Task: estimate the GGA-PBE result for manganese cobalt antimonide (Mn₂Co₃Sb₂) (R3m, #160).
Answer: unit cell volume (hexagonal axes) 308.9 Å³ and number of formula units Z 3

Q: What does r2SCANh give for CaZn₃₁O₁₆Se₁₆ (C2, #5)?
A: The unit cell volume is 2116 Å³ and the number of atoms in the cell is 128.